{"formula": "Ac2CuAlO6", "sg": "P4/mmm", "xc": "r2SCAN", "Cu 3d orbital occupancy per atom": 8.9, "centre of gravity of the occupied Cu 3d states with respect to the top of the valence band [eV]": -3.74, "Al 3p orbital occupancy per atom": 0.6, "centre of gravity of the occupied Al 3p states with respect to the top of the valence band [eV]": -4.22, "Ac 6d orbital occupancy per atom": 1.0, "centre of gravity of the occupied Ac 6d states with respect to the top of the valence band [eV]": -2.99}
{"formula": "Y2CuAl", "sg": "Fm-3m", "xc": "PET-OMat-S (machine-learned potential)", "lowest optical phonon frequency at Γ (imaginary shown as negative) [1/cm]": 48.74}